Computed values

| crystal | symmetry | method | net spin moment (with spin-orbit coupling) [μB per formula unit] |
|---|---|---|---|
| Ag2MgSbSe4 | I-4, #82 | r2SCAN+rVV10 | 0.68 |